DFT results

## rock-salt sodium bromide
PET-OMat-S+D3(BJ) (machine-learned potential) results
unit cell volume: 204.7 Å³
number of atoms in the cell: 8

## ZrMo7S16 [Cm]
r2SCAN+D4 results
unit cell volume (48 atoms): 886.6 Å³

## AlSb [F-43m]
PET-OMat-S+D3(BJ) (machine-learned potential) results
unit cell volume: 233.1 Å³
number of formula units Z: 4
volume per atom: 29.13 Å³

## Na3As-type potassium arsenide [P6_3/mmc, hexagonal]
PBE results
unit cell volume: 309.3 Å³
number of formula units Z: 2